[DFT-PBEsol] rhombohedral NaBe4As3 (R-3m, No. 166): lowest optical phonon frequency at Γ (imaginary shown as negative) = 58.19 cm⁻¹
[DFT-r2SCAN] orthorhombic V2RuGe (Ama2, No. 40): modulus of elasticity in shear = 118 GPa, E = 300 GPa, Poisson's ratio σ = 0.27, theoretical density = 8.62 g cm⁻³, B = 221 GPa, Ranganathan–Ostoja-Starzewski anisotropy index = 0.08
[DFT-r2SCAN] orthorhombic BaNi2P4, (121) surface, spin-unpolarized: surface energy per unit area = 0.65 J m-2
[r2SCAN with HSE06 band edges] lithiowodginite (LiTa3O8), O(i): ε(3+/2+) − E_v = 0.82 eV, E_c − ε(3+/2+) = 4.12 eV, ε(2+/+) − E_v = 1.14 eV, E_c − ε(2+/+) = 3.80 eV, ε(+/0) − E_v = 1.76 eV, donor ionization energy (+/0) = 3.18 eV
[DFT-r2SCAN] tetragonal CaCo2As2 (P4/nmm, No. 129): EFG tensor eigenvalue V_zz for Ca = 0.26 ×10²¹ V/m², (V_xx − V_yy)/V_zz at the Ca site = 0.82, magnitude of C_Q(Ca) = 0.253 MHz, highest nuclear quadrupole resonance frequency of calcium = 0.050 MHz
[DD-RSH-CAM] cubic BeTe (beryllium telluride) (F-43m, No. 216), Ga(Be) (remark: further charges may be stable): ε(+/−) − E_v = 2.34 eV, E_c − ε(+/−) = 0.61 eV
[r2SCAN+rVV10] tetragonal CdAs2(100) covered by AlB2-type YSi2(11-20) (remark: this method failed a lab check: work of separation): interface separation energy = 0.922 J m-2
[DFT-HSE06] tetragonal In2GaF5 (P4/mmm, No. 123): electronic dielectric constant = 2.94, index of refraction = 1.72, birefringence δ = 0.077, sub-gap reflectivity R = 0.069, electronic polarizability volume = 13.9 Å³ per formula unit
[SevenNet-0+D3(BJ) (machine-learned potential)] rhombohedral Li4BaAs2 (R-3m, No. 166): Voigt–Reuss–Hill shear modulus = 24.04 GPa, E_VRH = 59.80 GPa, single-crystal elastic constant C11 = 88.69 GPa, single-crystal elastic constant C12 = 28.19 GPa, single-crystal elastic constant C13 = 15.36 GPa, single-crystal elastic constant C33 = 62.79 GPa
[DFT-r2SCAN] cubic Nb (niobium) (Im-3m, No. 229): total magnetic moment per atom = 0.00 μB/atom
[r2SCAN+rVV10 with HSE06 band edges] cubic HfO2(110) on a cubic Dy2O3(110) substrate (remark: 4f levels left out): valence band discontinuity ΔE_v (positive if higher in HfO2) = 0.64 eV, conduction band discontinuity ΔE_c (positive if higher in HfO2) = 0.58 eV
[r2SCAN+U] orthorhombic Sr3Fe2O5 (Cmmm, No. 65): average volume per atom = 14.2 Å³/atom
[DFT-HSE06] trigonal ScPd2In2 (P-3m1, No. 164): single-crystal elastic constant C33 = 217.9 GPa, single-crystal elastic constant C44 = 33.73 GPa, Poisson's ratio (Voigt–Reuss–Hill average) = 0.326, longitudinal sound speed in the polycrystalline material = 4.425 km/s, polycrystalline transverse sound velocity = 2.246 km/s, Debye temperature from elastic wave velocities = 276.2 K
[r2SCAN+rVV10] trigonal KBa4C12H8 (P-3m1, No. 164): average surface energy γ_avg of the Wulff particle = 0.38 J m-2, proportion of the equilibrium particle surface occupied by the dominant facet type = 82 %, Wulff shape flatness = 8.92, elongation of the crystal's equilibrium form = 1, degree of sphericity of the equilibrium crystal habit = 0.46
[DFT-PBEsol] cubic Ti2CrPt (Fm-3m, No. 225): theoretical density = 10.05 g cm⁻³, E_compound − E_competing phases = 48 meV per atom, density of states at the Fermi energy = 0.32 per eV per atom
[DFT-r2SCAN] monoclinic Ca3Ni4Zn2 (C2/m, No. 12): stiffness coefficient c44 = 40.9 GPa, stiffness coefficient c55 = 23.5 GPa, stiffness coefficient c66 = 24.8 GPa, stiffness coefficient c15 = -8.6 GPa, stiffness coefficient c25 = 7.8 GPa, stiffness coefficient c35 = 11.7 GPa